compound	symmetry	theory	result
Sc4GeBiTe2	P2/m, #10	r²SCAN+rVV10	energy above hull (E_hull) 24 meV/atom; E_coh 4.71 eV atom⁻¹; DOS(E_F) 0.33 per eV per atom; γ_bare 6.16 mJ/(mol K²); ρ_calc 6.05 g/cc; formation energy per atom including spin-orbit coupling -1.146 eV atom⁻¹
In2AuPt2	Immm, #71	DFT (r2SCAN)	energy above hull (E_hull) 104 meV/atom; E_coh 4.31 eV atom⁻¹; DOS(E_F) 0.34 per eV per atom; γ_bare 4.00 mJ/(mol K²); ρ_calc 14.45 g/cc; formation energy per atom including spin-orbit coupling -0.368 eV atom⁻¹
AuNi4	I4/m, #87	DFT (r2SCAN)	energy above hull (E_hull) 96 meV/atom; E_coh 4.31 eV atom⁻¹; DOS(E_F) 1.27 per eV per atom; γ_bare 14.95 mJ/(mol K²); ρ_calc 11.97 g/cc; formation energy per atom including spin-orbit coupling 0.080 eV atom⁻¹
InVSc2N	P4/mmm, #123	DFT (r2SCAN)	energy above hull (E_hull) 38 meV/atom; E_coh 5.04 eV atom⁻¹; DOS(E_F) 0.37 per eV per atom; γ_bare 4.30 mJ/(mol K²); ρ_calc 5.47 g/cc
InCu5Sr	I-4m2, #119	DFT (r2SCAN)	energy above hull (E_hull) 137 meV/atom; E_coh 3.41 eV atom⁻¹; DOS(E_F) 0.33 per eV per atom; γ_bare 5.39 mJ/(mol K²); ρ_calc 7.54 g/cc
CuNb2	P4/nmm, #129	DFT (r2SCAN)	energy above hull (E_hull) 57 meV/atom; E_coh 5.54 eV atom⁻¹; DOS(E_F) 0.70 per eV per atom; γ_bare 4.95 mJ/(mol K²); ρ_calc 8.58 g/cc
La5PtSe4	I4/mmm	r²SCAN+rVV10	energy above hull (E_hull) 26 meV/atom; E_coh 5.85 eV atom⁻¹; DOS(E_F) 0.58 per eV per atom; γ_bare 13.7 mJ/(mol K²); ρ_calc 7.14 g/cc; formation energy per atom including spin-orbit coupling -2.032 eV atom⁻¹
SnIr2Y2	C2/c, #15	DFT (r2SCAN)	energy above hull (E_hull) 0.0 meV/atom; E_coh 6.06 eV atom⁻¹; DOS(E_F) 0.70 per eV per atom; γ_bare 8.20 mJ/(mol K²); ρ_calc 10.49 g/cc; formation energy per atom including spin-orbit coupling -0.900 eV atom⁻¹